Computed values

| formula | space group | method | remark | calculated band gap [eV] |
|---|---|---|---|---|
| orthorhombic Tb2SnS5 | Pbam | GW (G0W0 from r²SCAN) | 4f levels left out | 1.09 |
| orthorhombic K2ZnO2 | Ibam | GW (G0W0 from r²SCAN) | - | 4.50 |